DFT results

r2SCAN predicts that Li3MgTl4 (P-4m2) has a cell volume (Z = 1) of 183.8 Å³.
r2SCAN predicts that NRuSc (No. 38) has a cell volume of 1107 Å³, a number of atoms in the cell of 90 and a volume per atom of 12.30 Å³.
r²SCAN+D3(BJ)-ATM gives Cl2Cs2I2Mg (No. 139) a cell volume of 512.4 Å³ and a number of atoms in the cell of 14.
r2SCAN gives AlITe2 (No. 24) a cell volume of 646.1 Å³ and a number of atoms in the cell of 16.
PBE gives Fe3Ni2Pt (No. 12) a cell volume of 146.8 Å³, a number of atoms in the cell of 12 and a volume per atom of 12.24 Å³.
r2SCAN predicts that AsFePd5 (No. 123) has a cell volume (7 atoms) of 107.2 Å³ and a volume per atom of 15.32 Å³.
r²SCAN+rVV10 gives Bi2La2O12Th3 (No. 139) a cell volume (Z = 2) of 599.3 Å³.
r2SCAN predicts that CaO6Ta2 (No. 12) has a cell volume of 247.5 Å³ and a number of atoms in the cell of 18.
PBEsol predicts that As2Co6La (No. 123) has a cell volume of 126.0 Å³, a number of formula units Z of 1 and a volume per atom of 14.00 Å³.
r2SCAN predicts that B2CLaPt2 (No. 139) has a cell volume of 162.0 Å³ and a number of formula units Z of 2.
WC gives AlBaO6SrW (No. 216) a cell volume (Z = 4) of 479.9 Å³.
r²SCAN+D3(BJ) predicts that NbSe2Te6W3 (No. 6) has a cell volume (Z = 1) of 299.3 Å³ and a volume per atom of 24.94 Å³.